DFT results

Within r2SCAN meta-GGA, TiNi4Pt7 (P-1, #2) is found to have a μ0M of 0.31 T and a spin polarization ratio at the Fermi level of -45 %.
Within r2SCAN meta-GGA, Np4Ru7Ge6 (Im-3m, #229) is found to have a μ0M of 0.45 T and a spin polarization ratio at the Fermi level of 16 %.
Within r2SCAN meta-GGA, Ca4EuO(BO3)3 (Cm) is found to have a μ0M of 0.31 T.
Within r2SCAN+U+rVV10, Fr3Mn2I8 (R-3m) is found to have a μ0M of 0.17 T and a spin polarization ratio at the Fermi level of 100 %.
Fe4Pd15Bi (P4/mmm, #123) was studied in r2SCAN meta-GGA, where its μ0M equals 0.70 T and its spin polarization ratio at the Fermi level equals -51 %.